DFT (r2SCAN) predicts that Zr<sub>4</sub>MgS<sub>8</sub> [C2/m] has a states at the Fermi level per eV per atom of its element (Zr 4d) of 0.94 and a states at the Fermi level per eV per atom of its element (S 3p) of 0.11.

DFT (r2SCAN) gives MnCo2Zn [P4/mmm] a states at the Fermi level per eV per atom of its element (Mn 3d) of 1.31, a states at the Fermi level per eV per atom of its element (Co 3d) of 1.22 and a states at the Fermi level per eV per atom of its element (Zn 3d) of 0.036.

DFT (r2SCAN) predicts that CaAu2Si2 [I4/mmm] has a states at the Fermi level per eV per atom of its element (Ca 3d) of 0.23, a states at the Fermi level per eV per atom of its element (Au 5d) of 0.096 and a states at the Fermi level per eV per atom of its element (Si 3p) of 0.30.

DFT (r2SCAN) gives Zn<sub>3</sub>Y<sub>2</sub>Ge<sub>4</sub> [Cmce] a states at the Fermi level per eV per atom of its element (Y 4d) of 0.37, a states at the Fermi level per eV per atom of its element (Zn 3d) of 0.018, a states at the Fermi level per eV per atom of its element (Ge 4s) of 0.038 and a states at the Fermi level per eV per atom of its element (Ge 4p) of 0.40.

DFT (r2SCAN) predicts that Al<sub>2</sub>Au<sub>3</sub>Y [Cmmm] has a states at the Fermi level per eV per atom of its element (Y 4d) of 0.75, a states at the Fermi level per eV per atom of its element (Au 5d) of 0.090 and a states at the Fermi level per eV per atom of its element (Al 3p) of 0.33.

DFT (r2SCAN) gives GaInIrCa [Cmc2<sub>1</sub>] a states at the Fermi level per eV per atom of its element (Ca 3d) of 0.30, a states at the Fermi level per eV per atom of its element (Ir 5d) of 0.50, a states at the Fermi level per eV per atom of its element (In 5s) of 0.057, a states at the Fermi level per eV per atom of its element (In 5p) of 0.48, a states at the Fermi level per eV per atom of its element (Ga 4s) of 0.057 and a states at the Fermi level per eV per atom of its element (Ga 4p) of 0.45.

DFT (r2SCAN) gives RhNi<sub>3</sub>Si<sub>2</sub> [Pmc2<sub>1</sub>] a states at the Fermi level per eV per atom of its element (Ni 3d) of 0.29, a states at the Fermi level per eV per atom of its element (Rh 4d) of 0.39 and a states at the Fermi level per eV per atom of its element (Si 3p) of 0.15.

DFT (r2SCAN) gives La<sub>10</sub>Si<sub>8</sub>O<sub>3</sub> [P6/mmm] a states at the Fermi level per eV per atom of its element (La 5d) of 0.72, a states at the Fermi level per eV per atom of its element (La 4f) of 0.087, a states at the Fermi level per eV per atom of its element (Si 3p) of 0.20 and a states at the Fermi level per eV per atom of its element (O 2p) of 0.026.

DFT (r2SCAN) predicts that Ta4MnCo [I422] has a states at the Fermi level per eV per atom of its element (Ta 5d) of 0.81, a states at the Fermi level per eV per atom of its element (Mn 3d) of 0.70 and a states at the Fermi level per eV per atom of its element (Co 3d) of 0.60.

DFT (r2SCAN) gives Sn<sub>3</sub>ZnIr<sub>4</sub>La<sub>2</sub> [P-4m2] a states at the Fermi level per eV per atom of its element (La 5d) of 0.88, a states at the Fermi level per eV per atom of its element (La 4f) of 0.12, a states at the Fermi level per eV per atom of its element (Ir 5d) of 0.49, a states at the Fermi level per eV per atom of its element (Zn 3d) of 0.015, a states at the Fermi level per eV per atom of its element (Sn 5s) of 0.053 and a states at the Fermi level per eV per atom of its element (Sn 5p) of 0.50.

DFT (r2SCAN) gives Ru<sub>3</sub>MoV<sub>12</sub> [P4/mmm] a states at the Fermi level per eV per atom of its element (V 3d) of 0.63, a states at the Fermi level per eV per atom of its element (Mo 4d) of 0.35 and a states at the Fermi level per eV per atom of its element (Ru 4d) of 0.22.

DFT (r2SCAN) predicts that Co<sub>7</sub>Fe [Cmmm] has a states at the Fermi level per eV per atom of its element (Fe 3d) of 0.43 and a states at the Fermi level per eV per atom of its element (Co 3d) of 0.47.

DFT (r2SCAN) gives TaMgB<sub>4</sub> [Immm] a states at the Fermi level per eV per atom of its element (Ta 5d) of 0.55 and a states at the Fermi level per eV per atom of its element (B 2p) of 0.099.

DFT (r2SCAN) gives YCaSi<sub>4</sub> [Immm] a states at the Fermi level per eV per atom of its element (Ca 3d) of 0.28, a states at the Fermi level per eV per atom of its element (Y 4d) of 0.54 and a states at the Fermi level per eV per atom of its element (Si 3p) of 0.27.

DFT (r2SCAN) gives FeCrLaC<sub>2</sub> [I-4m2] a states at the Fermi level per eV per atom of its element (La 5d) of 0.44, a states at the Fermi level per eV per atom of its element (La 4f) of 0.093, a states at the Fermi level per eV per atom of its element (Cr 3d) of 0.57, a states at the Fermi level per eV per atom of its element (Fe 3d) of 0.71 and a states at the Fermi level per eV per atom of its element (C 2p) of 0.13.

r2SCAN+U predicts that Mn<sub>4</sub>LaSr<sub>3</sub>O<sub>12</sub> [P-42m] has a states at the Fermi level per eV per atom of its element (Sr 4d) of 0.002, a states at the Fermi level per eV per atom of its element (La 5d) of 0.003, a states at the Fermi level per eV per atom of its element (La 4f) of 0.001, a states at the Fermi level per eV per atom of its element (Mn 3d) of 0.30 and a states at the Fermi level per eV per atom of its element (O 2p) of 0.053.

DFT (r2SCAN) predicts that Al<sub>2</sub>Pd<sub>2</sub>Ti<sub>3</sub> [R-3m] has a states at the Fermi level per eV per atom of its element (Ti 3d) of 0.51, a states at the Fermi level per eV per atom of its element (Pd 4d) of 0.14 and a states at the Fermi level per eV per atom of its element (Al 3p) of 0.14.

DFT (r2SCAN) predicts that In<sub>5</sub>Pd<sub>2</sub>La [Immm] has a states at the Fermi level per eV per atom of its element (La 5d) of 0.59, a states at the Fermi level per eV per atom of its element (La 4f) of 0.13, a states at the Fermi level per eV per atom of its element (Pd 4d) of 0.19, a states at the Fermi level per eV per atom of its element (In 5s) of 0.070 and a states at the Fermi level per eV per atom of its element (In 5p) of 0.25.

DFT (r2SCAN) gives AuSrBaSi<sub>3</sub> [Fmmm] a states at the Fermi level per eV per atom of its element (Ba 5d) of 0.15, a states at the Fermi level per eV per atom of its element (Sr 4d) of 0.17, a states at the Fermi level per eV per atom of its element (Au 5d) of 0.025 and a states at the Fermi level per eV per atom of its element (Si 3p) of 0.12.

DFT (r2SCAN) gives NdPt2Ge2 [P4/nmm] a states at the Fermi level per eV per atom of its element (Nd 5d) of 0.73, a states at the Fermi level per eV per atom of its element (Pt 5d) of 0.36, a states at the Fermi level per eV per atom of its element (Ge 4s) of 0.072 and a states at the Fermi level per eV per atom of its element (Ge 4p) of 0.34.

DFT (r2SCAN) predicts that Y<sub>5</sub>Ge<sub>3</sub> [I4/mcm] has a states at the Fermi level per eV per atom of its element (Y 4d) of 0.89, a states at the Fermi level per eV per atom of its element (Ge 4s) of 0.009 and a states at the Fermi level per eV per atom of its element (Ge 4p) of 0.13.

r2SCAN+rVV10 predicts that Sr3ScHf2As6 [C2/m] has a states at the Fermi level per eV per atom of its element (Sr 4d) of 0.11, a states at the Fermi level per eV per atom of its element (Sc 3d) of 0.11, a states at the Fermi level per eV per atom of its element (Hf 5d) of 0.11, a states at the Fermi level per eV per atom of its element (As 4s) of 0.003 and a states at the Fermi level per eV per atom of its element (As 4p) of 0.32.

DFT (r2SCAN) predicts that Nb10C7 [C2/m] has a states at the Fermi level per eV per atom of its element (Nb 4d) of 0.51 and a states at the Fermi level per eV per atom of its element (C 2p) of 0.072.

DFT (r2SCAN) gives Cu<sub>4</sub>SeS<sub>3</sub> [Pmn2<sub>1</sub>] a states at the Fermi level per eV per atom of its element (Cu 3d) of 0.57, a states at the Fermi level per eV per atom of its element (Se 4p) of 1.02 and a states at the Fermi level per eV per atom of its element (S 3p) of 0.81.

DFT (r2SCAN) predicts that Ti2CrNi9 [P4/mmm] has a states at the Fermi level per eV per atom of its element (Ti 3d) of 0.32, a states at the Fermi level per eV per atom of its element (Cr 3d) of 2.88 and a states at the Fermi level per eV per atom of its element (Ni 3d) of 0.50.

DFT (r2SCAN) predicts that RuAgBa<sub>2</sub>O<sub>6</sub> [Pmmn] has a states at the Fermi level per eV per atom of its element (Ag 4d) of 0.33, a states at the Fermi level per eV per atom of its element (Ba 5d) of 0.040, a states at the Fermi level per eV per atom of its element (Ru 4d) of 0.93 and a states at the Fermi level per eV per atom of its element (O 2p) of 0.27.

DFT (r2SCAN) predicts that CrFeZn2 [P4mm] has a states at the Fermi level per eV per atom of its element (Cr 3d) of 0.38, a states at the Fermi level per eV per atom of its element (Fe 3d) of 0.64 and a states at the Fermi level per eV per atom of its element (Zn 3d) of 0.007.

DFT (r2SCAN) predicts that InAgSr<sub>2</sub> [Fm-3m] has a states at the Fermi level per eV per atom of its element (Sr 4d) of 0.56, a states at the Fermi level per eV per atom of its element (Ag 4d) of 0.063, a states at the Fermi level per eV per atom of its element (In 5s) of 0.016 and a states at the Fermi level per eV per atom of its element (In 5p) of 1.52.

DFT (r2SCAN) predicts that MoMnPt6 [P4/mmm] has a states at the Fermi level per eV per atom of its element (Mo 4d) of 0.90, a states at the Fermi level per eV per atom of its element (Mn 3d) of 0.063 and a states at the Fermi level per eV per atom of its element (Pt 5d) of 0.52.

DFT (r2SCAN) predicts that Zn<sub>9</sub>Au<sub>4</sub>Ti<sub>11</sub> [Cmmm] has a states at the Fermi level per eV per atom of its element (Ti 3d) of 0.82, a states at the Fermi level per eV per atom of its element (Au 5d) of 0.091 and a states at the Fermi level per eV per atom of its element (Zn 3d) of 0.012.

DFT (r2SCAN) gives Sn<sub>2</sub>MnS<sub>4</sub> [Cmmm] a states at the Fermi level per eV per atom of its element (Mn 3d) of 0.57, a states at the Fermi level per eV per atom of its element (Sn 5s) of 0.21, a states at the Fermi level per eV per atom of its element (Sn 5p) of 0.14 and a states at the Fermi level per eV per atom of its element (S 3p) of 0.43.

r2SCAN+rVV10 predicts that IrSnTe<sub>4</sub> [C2/m] has a states at the Fermi level per eV per atom of its element (Sn 5s) of 0.024, a states at the Fermi level per eV per atom of its element (Sn 5p) of 0.11, a states at the Fermi level per eV per atom of its element (Ir 5d) of 0.29, a states at the Fermi level per eV per atom of its element (Te 5s) of 0.013 and a states at the Fermi level per eV per atom of its element (Te 5p) of 0.49.